{"compound": "BaSc2S4", "space_group": "Pnma", "system": "n-type conduction", "method": "r²SCAN + SOC", "Seebeck coefficient S at T = 900 K and doping concentration 1e+18 cm⁻³ [μV K⁻¹]": -592, "Seebeck coefficient S at T = 900 K and doping concentration 1e+19 cm⁻³ [μV K⁻¹]": -395, "Seebeck coefficient S at T = 900 K and doping concentration 1e+20 cm⁻³ [μV K⁻¹]": -205, "Seebeck coefficient S at T = 900 K and doping concentration 1e+21 cm⁻³ [μV K⁻¹]": -73}
{"compound": "monoclinic SiP2O7", "system": "n-type conduction", "method": "HSE06 + SOC", "Seebeck coefficient S at T = 900 K and doping concentration 1e+18 cm⁻³ [μV K⁻¹]": -555, "Seebeck coefficient S at T = 900 K and doping concentration 1e+19 cm⁻³ [μV K⁻¹]": -358, "Seebeck coefficient S at T = 900 K and doping concentration 1e+20 cm⁻³ [μV K⁻¹]": -171}
{"compound": "SrAgP", "space_group": "P6_3/mmc", "system": "n-type conduction", "method": "HSE06 + SOC", "Seebeck coefficient S at T = 900 K and doping concentration 1e+18 cm⁻³ [μV K⁻¹]": -432, "Seebeck coefficient S at T = 900 K and doping concentration 1e+19 cm⁻³ [μV K⁻¹]": -576, "Seebeck coefficient S at T = 900 K and doping concentration 1e+20 cm⁻³ [μV K⁻¹]": -385, "Seebeck coefficient S at T = 900 K and doping concentration 1e+21 cm⁻³ [μV K⁻¹]": -199}
{"compound": "Zr3GeO8", "space_group": "I-42m", "system": "holes", "method": "r²SCAN + SOC", "Seebeck coefficient S at T = 900 K and doping concentration 1e+18 cm⁻³ [μV K⁻¹]": 855, "Seebeck coefficient S at T = 900 K and doping concentration 1e+19 cm⁻³ [μV K⁻¹]": 657, "Seebeck coefficient S at T = 900 K and doping concentration 1e+20 cm⁻³ [μV K⁻¹]": 459, "Seebeck coefficient S at T = 900 K and doping concentration 1e+21 cm⁻³ [μV K⁻¹]": 262}